Simulation summary

LiHoO2 in No. 14 by HSE06 (remark: 4f levels left out) → calculated minimum vertical gap between the valence and conduction bands 5.70 eV
Au8Zn2Sn in No. 12 by r2SCAN → ρλ product along the least favorable axis 15.7 ×10⁻¹⁶ Ω m²
Ba4Ag3Si20 in No. 161, (10-11)-oriented surface by r2SCAN → surface energy 0.88 J/m2
K2CaGeCl6 in No. 146 by r2SCAN+rVV10 → ab-plane effective electron mass 1.3 m0, m_e* along c 1.1 m0
HfRuPtCu in No. 47 by r2SCAN → DOS at the Fermi level (SOC included) 0.77 per eV per atom, cohesive energy including spin-orbit coupling 5.89 eV atom⁻¹
SrMgOTe in No. 186 by HSE06 → calculated minimum direct band gap 3.095 eV, directional harmonic mean hole mass ⟨1/m_h*⟩⁻¹ 0.461 m0, modulus of rigidity (Hill average) 24.50 GPa, VRH Young's modulus 62.64 GPa, second-order elastic constant C11 81.21 GPa, second-order elastic constant C12 35.20 GPa
Ca4S3 in No. 166 by optB86b-vdW → E_exfol 93.4 meV/Å^2
Cr3Pd4 in No. 139 by r2SCAN (remark: doubtful) → density of states within about 0.2 eV of the Fermi energy 1.276 states/eV per atom
L12 YAl3 in No. 221, negative charge carriers (e⁻) by r2SCAN+SOC (remark: The undoped crystal's own electrons and holes change the coefficient by 10 μV/K or more up to 10²¹ per cm³ at 300 K, up to 10²¹ at 600 K and up to 10²¹ at 900 K, and the second set's often at heavier doping and lower temperature too. Those values hang on the overlap, and on giving electrons and holes the same relaxation time. r2SCAN can close a real gap. HSE06 gives these bands no gap) → thermopower S with 1e+18 carriers/cm³ at 900 K -1 μV K⁻¹, thermopower S with 1e+19 carriers/cm³ at 900 K -1 μV K⁻¹, thermopower S with 1e+20 carriers/cm³ at 900 K -1 μV K⁻¹, thermopower S with 1e+21 carriers/cm³ at 900 K -1 μV K⁻¹
Rb3Fe2Se4 in Pnma by r2SCAN+rVV10 → net magnetization 0.00 μB/atom
Ta3Cr2 in No. 139 by HSE06 → calculated bandgap 0.00 eV
Nb4CrCN4 in No. 107 by PBEsol → calculated bandgap 0.00 eV
BaBiBSe4 in No. 12 by r2SCAN+rVV10 → calculated bandgap 1.58 eV
HfS3 on MoSi2N4 by HSE06 with r2SCAN's spin-orbit shift → calculated band gap of MoSi2N4 2.396 eV, calculated band gap of HfS3 1.937 eV
TiH in No. 225 by r2SCAN → net magnetization 0.00 μB/atom
Ga2AlP3 in Cm, +1% biaxial strain in the (010) plane by r2SCAN → longest Al–neighbour distance in the first coordination sphere 2.394 Å, (010) out-of-plane strain -0.524 %
CuAlP2Se6 in No. 146, Cl atom occupying a Se lattice site (Cl_Se), site 9b at 0.01 0.35 0.15, in the growth that favours it most by r2SCAN+rVV10 with HSE06 band edges → E_form (E_F at midgap) 1.06 eV
La12Ir6Sn in No. 204 by r2SCAN → La 5d electron count per atom (filled states) 2.1, occupied La 5d band center relative to the Fermi level -1.96 eV, La 4f electron count per atom (filled states) 0.2, occupied La 4f band center relative to the Fermi level -1.81 eV, Ir 5d electron count per atom (filled states) 8.0, occupied Ir 5d band center relative to the Fermi level -2.62 eV
Tl2SrCaF6 in No. 14 by r2SCAN → volume per atom 18.6 A^3/atom
Fm-3m BaF2(111) on Immm CsO(010) by r2SCAN+rVV10 → work of separation 0.547 J/m2, d_min (film–substrate) 2.58 Å, interfacial dipole 0.867 eV
TiRhGa in P63/mmc by r2SCAN → stiffness coefficient c11 314 GPa, stiffness coefficient c12 168 GPa, stiffness coefficient c13 87.8 GPa, stiffness coefficient c33 292 GPa, stiffness coefficient c44 32.8 GPa
Rb2GaF5 in No. 123 by AK13 (remark: doubtful) → directional harmonic mean hole mass ⟨1/m_h*⟩⁻¹ 7.586 m0
CaScAuSe3 in No. 11 by MS1 → calculated bandgap 0.00 eV
NbOClBr2 in No. 5 by SevenNet-l3i5+D3(BJ) (machine-learned potential) → lowest zone-center optical phonon frequency (negative if imaginary) 29.57 cm^-1